Q: What does HSE give for Ni5Te2O12 [C2, monoclinic]?
A: The theoretical electronic band gap is 1.8 eV.